BLYP predicts that the (10-10) surface of Y3NiZn2Al3 [P-62m] (12.0 Å film) (remark: doubtful: the k-mesh, or the interpolation on it, may be too coarse) has an electronic DOS in a window of about ±0.2 eV centered on the Fermi energy of 0.754 states/eV per atom.
DFT-r2SCAN gives the (10-14) face of rubidium cadmium phosphide (RbCd4P3) [R-3m, No. 166] a surface formation energy of 0.37 J/m2.
an optimally tuned hybrid (PBE-based) gives scandium chloride (ScCl3) [P6_3/mmc, No. 194] a calculated E_g^dir − E_g (optimally tuned hybrid) of 0.02 eV, a tuned short-range exact-exchange mixing parameter of 44.1 % and a spread Ω of the Wannier function used in the optimal tuning of 1.36 Å².
r2SCAN + SOC predicts that strontium aluminum vanadium oxide (Sr2AlVO6) [Fm-3m, No. 225] has a spin-orbit split-off energy of 0.019 eV, a spin splitting ΔE_VB of 0.00 meV, a spin-splitting coefficient α_VB of 0.00 eV Å, a spin splitting of the conduction band of 0.00 meV and a spin-splitting parameter α of the conduction band of 0.00 eV Å.
r2SCAN+rVV10 predicts that tantalum silicide (Ta3Si2) [P4/mbm, No. 127] has an E_p,mid/E_p,max of the three principal plasma energies of 1, an integrated solar absorptance A_sol of an optically flat surface of 42 %, a visible light transmittance of a film 10 nm thick of 22 %, a plasmonic FOM (−Re ε/Im ε) at 633 nm of 0.03, a R(633 nm) of 56 % and an absolute reflectance anisotropy between polarizations at 633 nm of 0 points.
r2SCAN+rVV10 gives C9H3F5O2 [P-1, No. 2] an E_above_hull of 306 meV atom⁻¹, an E_coh per atom of 5.26 eV atom⁻¹ and a ρ of 2.02 g/cc.
r2SCAN+rVV10 gives Bi4As2Se3 [P-3m1] a conduction-band density-of-states effective mass of 0.22 mₑ, an effective density of states at the conduction band edge at room temperature of 2.6e+18 cm^-3, an energy separation to the next conduction band of 0.46 eV, a m_h* of 0.32 mₑ, a hole DOS mass m_dh of 0.46 mₑ and a hole effective density of states (Nv) at room temperature of 7.8e+18 cm^-3.
DFT-r2SCAN predicts that zinc oxide (ZnO) [P6_3mc, No. 186] has a band gap E_g neglecting spin-orbit coupling (r2SCAN) of 1.15 eV. Experimentally, ZnO (phase not stated) has a band gap of 3.37 eV (intrinsic ZnO).
DFT-r2SCAN gives lithium tantalum oxide (Li5TaO5) [C2/m, No. 12] a hole Fröhlich coupling constant of 5.03, a polaron binding energy for holes of 419 meV and an average energy of the polar longitudinal-optic modes of 77 meV.
DFT-r2SCAN predicts that beta-La2WO6 has a hydrostatic piezoelectric charge coefficient of 0.0 pC/N and a largest shear component of the piezoelectric tensor d_ij of 10.6 pC/N.
DFT-HSE06 gives Mg2CdO3 [Cc] a lattice parameter a of 5.774 Å, a unit cell dimension b of 10.06 Å, a unit-cell edge length c of 5.740 Å, a ρ of 4.400 g/cc, a ⟨d_NN⟩ of 2.005 Å and a β (conventional cell) of 108.9 deg.
DFT-r2SCAN gives intermetallic HfPt5Al [P4/mmm, No. 123] a K_0 of 216 GPa.
DFT-r2SCAN predicts that Y2O2Te [I4/mmm, No. 139] has a formation enthalpy of -3.25 eV atom⁻¹.
DFT-HSE06 predicts that gadolinium indium oxide (GdInO3) [P6_3cm, No. 185] has a calculated E_g (direct) of 3.70 eV and a calculated E_g (with SOC) of 3.45 eV.
DFT-r2SCAN gives barium scandium oxide (Ba2Sc2O5) [P4/mmm, No. 123] (under 20 GPa) a calculated band gap of 2.05 eV.
DFT-r2SCAN predicts that intermetallic V2Re [I4/mmm, No. 139] has an average imaginary part of the interband relative permittivity (800–2500 nm) of 40.
DFT-r2SCAN gives ZnSn2O5 [Cmcm] (remark: without LO-TO splitting) a highest optical phonon frequency at Γ of 751 cm-1.
DFT-r2SCAN gives the spinel ZnGa2O4(111) surface [Fd-3m, No. 227] (top layer a half layer of Ga, then Zn, from the bulk band edges) a valence band maximum below the vacuum level of 5.51 eV.
r2SCAN+rVV10 gives C7H4N2O2Se [P2_1, No. 4] a principal component of the electric field gradient at the selenium site of -58.9 ×10²¹ V/m² and an EFG asymmetry (Se) of 0.79.
r2SCAN+rVV10 predicts that C4H12O10Sr [P-1, No. 2] has a m_e* of 5.70 mₑ.
r2SCAN+rVV10 predicts that monoclinic NbSb2(20-1) on an orthorhombic CuTe(001) substrate has a work per unit area to separate the interface into two free surfaces of 0.326 J/m2, a shortest film–substrate distance of 3.34 Å and a contact potential of 0.233 eV.
DFT-r2SCAN predicts that hafnium tantalum boride (Hf3TaB4) [Pm, No. 6] has a Fermi-level density of states of 0.34 per eV per atom.
HSEsol gives intermetallic NbIr [P4/mmm, No. 123] ([001] axis strained uniaxially by +1%) an electronic DOS in a window of about ±0.2 eV centered on the Fermi energy of 0.616 states/eV per atom and an average electron speed at the Fermi level of 8.492 10⁵ m/s.
r2SCAN+U predicts that rubidium zinc vanadium fluoride (Rb3Zn2VF9) [P-3m1, No. 164] has an E_above_hull of 1 meV atom⁻¹ and a ρ of 4.78 g/cc.